At the r2SCAN level, LaBiSb4 (space group P21/m) shows a cell volume of 391.1 Å³ and a number of atoms in the cell of 12.
According to MS-PBEl, PdY (space group Cmcm) has a volume of the unit cell of 180.4 Å³, a number of atoms in the cell of 8 and a volume per atom of 22.55 Å³.
At the PBE+D3(BJ) level, Pt2SSe3 (space group P2/m) shows a unit-cell volume (12 atoms) of 230.1 Å³ and a volume per atom of 19.18 Å³.
At the PBEsol level, ZnMg4Se2Te3 (space group Cm) shows a conventional cell volume of 586.1 Å³, a number of atoms in the cell of 20 and a volume per atom of 29.31 Å³.
At the PET-MAD-S 1.6 (machine-learned potential) level, Ir6TiHf3Sc4 (space group Cm) shows a volume of the unit cell (28 atoms) of 522.1 Å³.
According to r2SCAN+D3(BJ), ZnRb2Se2 (space group Ibam) has a cell volume of 629.8 Å³ and a number of atoms in the cell of 20.
At the r2SCAN level, Al2Ga3P4Sb (space group R3m) shows a volume of the unit cell (hexagonal axes) of 658.4 Å³ and a number of atoms in the cell of 30.
At the r2SCANh level, NaZnAsO4 (space group P63) shows a conventional cell volume (42 atoms) of 570.4 Å³ and a volume per atom of 13.58 Å³.
According to MACE-MPA-0+D3(BJ) (machine-learned potential), ZrCuNaTe3 (space group Pnma) has a unit cell volume (24 atoms) of 606.5 Å³ and a volume per atom of 25.27 Å³.
At the LDA level, ZnPbSe2 (space group P-6m2) shows a cell volume of 230.7 Å³, a number of atoms in the cell of 8 and a volume per atom of 28.84 Å³.
According to r2SCAN, AlMn2Ge2 (space group P4/nmm) has a conventional cell volume of 766.0 Å³ and a number of formula units Z of 10.
At the PBEsol level, NiPt5 (space group P4/mmm) shows a unit-cell volume (6 atoms) of 85.71 Å³.
According to rev-vdW-DF2, PbSnSe2 (space group Amm2) has a unit cell volume (Z = 2) of 221.8 Å³.
At the GFN1-xTB (tight binding) level, ZnPb3Se2Te2 (space group R3m) shows a unit cell volume (hexagonal axes, 24 atoms) of 648.3 Å³.
According to r2SCAN+rVV10, KPrTe2 (space group R-3m) has a volume of the unit cell (hexagonal axes) of 449.0 Å³ and a number of atoms in the cell of 12.
According to BEEF-vdW, monoclinic Pt3Si has a unit-cell volume (Z = 4) of 246.4 Å³ and a volume per atom of 15.40 Å³.